Ni<sub>2</sub>CrS<sub>4</sub> (Imma) | r²SCAN | spontaneous magnetization: 0.22 T | spin polarization at the Fermi level: 69 %
Fe2I5Br (P1) | r2SCAN+U+rVV10 | effective mass of electrons in the [111] direction: 1.6 m₀
Cs<sub>3</sub>ZnSn<sub>4</sub> (Pmmn) | r²SCAN | Sn 5p orbital occupancy per atom: 3.0 | barycentre of the filled part of the Sn 5p band referenced to the Fermi energy: -2.49 eV
W<sub>3</sub>MoB<sub>4</sub> (Imm2) | r²SCAN | modulus of rigidity: 220 GPa | Young modulus: 547 GPa | Poisson's ratio: 0.24 | density ρ: 13.9 g cm⁻³ | bulk modulus −V(∂P/∂V): 353 GPa | universal elastic anisotropy index: 0.12
LiMo<sub>2</sub>O<sub>5</sub>(AsO<sub>4</sub>) (Pmmn) | r²SCAN | electric field gradient V<sub>zz</sub> at Li: 0.086 ×10²¹ V/m² | Li-site field-gradient asymmetry parameter: 0.22 | Li quadrupolar coupling constant C<sub>Q</sub> (absolute value): 0.083 MHz | highest-frequency Li NQR line: 0.042 MHz | electric field gradient V<sub>zz</sub> at Mo: 7.42 ×10²¹ V/m² | Mo-site field-gradient asymmetry parameter: 0.01
Sr<sub>2</sub>Ag<sub>6</sub>ZnGa (C2/m) | r²SCAN | R at λ = 450 nm: 70 % | R at λ = 550 nm: 72 % | R at λ = 633 nm: 70 % | R at λ = 650 nm: 70 %
Ni3PdGa3Al (R3) | r²SCAN | Ni 3d orbital occupancy per atom: 8.9 | barycentre of the filled part of the Ni 3d band referenced to the Fermi energy: -1.89 eV | Pd 4d orbital occupancy per atom: 9.2 | barycentre of the filled part of the Pd 4d band referenced to the Fermi energy: -3.95 eV | Ga 4s orbital occupancy per atom: 1.1 | barycentre of the filled part of the Ga 4s band referenced to the Fermi energy: -7.04 eV
Ir<sub>3</sub>PtCu<sub>4</sub> (C2/m) | PBEsol | density of states within about 0.4 eV of the Fermi energy: 1.101 states/eV per atom | shear modulus (VRH average): 83.54 GPa | Hill Young's modulus E<sub>H</sub>: 226.0 GPa | Poisson's ratio ν<sub>H</sub> in the Hill approximation: 0.353
silicon(IV) oxide (P2<sub>1</sub>2<sub>1</sub>2<sub>1</sub>), ε<sub>biax</sub> = +1% in the (001) plane | HSE06+BSE | E<sub>b</sub> (lowest direct exciton): 1.317 eV | 589 nm refractive index with excitonic contributions included: 1.542 [observed: unstrained SiO2 (amorphous, fused silica): refractive index = 1.45 (visible); unstrained SiO2 (α-quartz, P3121): exciton binding energy = 0.6 eV (single crystal, approximate, absorption edge minus first exciton peak)]
AgInSn (P1) | r²SCAN | volume-normalized absorption cross section of a small nanosphere in water (400–700 nm): 9.4 μm²/μm³ | volume-normalized absorption cross section of a small nanosphere in water (700–1350 nm): 2.5 μm²/μm³
tetragonal SrHfO3 (I4/mcm), +1.5% uniaxial strain along [110] | HSE06+BSE | E<sub>b</sub> (lowest direct exciton): 0.536 eV | 589 nm refractive index with excitonic contributions included: 2.132
CaMg<sub>5</sub>In<sub>2</sub> (Immm) | r²SCAN (remark: metallic, and in good metals electrons carry most of the heat) | B/G: 1.81 | longitudinal sound velocity: 4.51 km s⁻¹ | shear-wave speed c<sub>s</sub>: 2.55 km s⁻¹ | mean sound velocity v<sub>m</sub>: 2.83 km s⁻¹ | Debye temperature (Θ<sub>D</sub>): 290 K | minimum lattice contribution to the thermal conductivity: 0.63 W/(m K)
C<sub>15</sub>H<sub>12</sub>Br<sub>2</sub>O<sub>3</sub> (P-1) | r2SCAN+rVV10 | average Bader volume per C atom: 9.7 Å³ | average Bader volume per H atom: 6.0 Å³ | average Bader volume per O atom: 14.8 Å³ | average Bader volume per Br atom: 36.9 Å³
Cu<sub>2</sub>GaAlTe<sub>4</sub> (I-4), silicon substituting for gallium | r2SCAN+rVV10 with HSE06 band edges | number of unpaired electrons (q = +1): 0.00 | number of unpaired electrons (q = 0): 1 | number of unpaired electrons (q = -1): 0.00
Zr<sub>2</sub>Ni<sub>2</sub>Pd (P4/mbm) | r²SCAN | average Zr Bader charge: 1.59 e | average Ni Bader charge: -1.10 e | average Pd Bader charge: -0.98 e
RbLiCrO<sub>4</sub> (P31c), electrons | HSE06 + spin-orbit coupling (remark: The electrons are so heavy that they may hop rather than move in bands, which the calculation assumes) | thermoelectric power at 900 K and a carrier density of 1e+18 cm⁻³: -870 μV/K | thermoelectric power at 900 K and a carrier density of 1e+19 cm⁻³: -672 μV/K | thermoelectric power at 900 K and a carrier density of 1e+20 cm⁻³: -473 μV/K | thermoelectric power at 900 K and a carrier density of 1e+21 cm⁻³: -274 μV/K
Ni2In-type MnPtGa(10-11) surface, terminated by a half layer of Mn over Ga | r²SCAN | surface energy: 1.53 J/m2
MnFe<sub>5</sub>Ge<sub>3</sub> (P-31m) | r²SCAN | average Bader volume per Mn atom: 11.0 Å³ | average Bader volume per Fe atom: 11.4 Å³ | average Bader volume per Ge atom: 15.1 Å³
silver aluminum ditelluride (I-42d), tantalum substituting for aluminum, 1 in every 8 substituted | N12 | net μ<sub>spin</sub> per cell: 1.949 μB | maximum site-projected spin moment: 1.073 μB
Ca4In7RhO16 (Pm) | HSE06 | theoretical minimum direct band gap: 2.47 eV | theoretical band-gap energy (incl. SOC): 2.45 eV
BeGeSb<sub>2</sub> (I-42d) | r2SCAN and r2SCAN+rVV10 | static dielectric constant: 14.7
LaPtGe<sub>2</sub> (Cmcm) | PBEsol + spin-orbit coupling | phonon energy at 50% accumulation of the 77 K electrical resistivity: 9.0 meV
Cs2SnI6 (Fm-3m) | r²SCAN (remark: the highest polar mode's) | Γ-point TO mode frequency: 158 cm^-1
Re (0001) in contact with YF<sub>3</sub> (010) | r2SCAN+rVV10 | interface spacing: 2.28 angstrom
MgAgInSi (Cm) | PBEsol | heat of formation: 0.04 eV per atom
YHfZr<sub>2</sub>N<sub>4</sub> (R3m) | r²SCAN | volume-normalized absorption cross section of a small nanosphere in water (400–700 nm): 60 μm²/μm³ | volume-normalized absorption cross section of a small nanosphere in water (700–1350 nm): 1.5 μm²/μm³
Ni<sub>4</sub>BSi (P4/mmm) | r²SCAN | heat of formation: -0.29 eV per atom
CrMnB<sub>3</sub> (Cmcm) | r²SCAN | volume: 8.0 Å^3/atom
MnPtSb (F-43m) | r²SCAN (remark: without LO-TO splitting) | highest optical phonon frequency at Γ: 176 cm^-1
Ti<sub>2</sub>Ga<sub>3</sub> (Fdd2) | r²SCAN | imaginary part of the dielectric constant due to interband transitions at 3 eV: 15 | imaginary part of the dielectric constant due to interband transitions at 5 eV: 16
YHf<sub>3</sub>N (Pmn2<sub>1</sub>) | r²SCAN | magnetic moment: 0.00 μB/atom
Ag2CuInF6 (P21/c) | r²SCAN | spontaneous magnetization: 0.017 T | spin polarization at the Fermi level: -85 %